HISS+SOC run on rhombohedral CuLaLiPd in #160 finished: calculated electronic band gap = 0.0 eV
HSE06 hybrid DFT run on SrMg5Bi4 in P-3m1 finished: calculated electronic band gap = 0.6 eV
HISS+SOC run on cubic Cl₆Cs₂KRh in #225 finished: calculated electronic band gap = 4.3 eV
DD-r2SCANH run on Ag3SeF in R3 finished: calculated electronic band gap = 1.4 eV